r2SCAN+U+rVV10 and HSE06 run on CdCl2-type cobaltous chloride (R-3m) finished: highest polar longitudinal frequency = 290 cm-1